Q: What does r²SCAN with spin-orbit coupling give for Tl2Sn2Te3 (#166)?
A: The band gap by r2SCAN with spin-orbit coupling is 0.03 eV.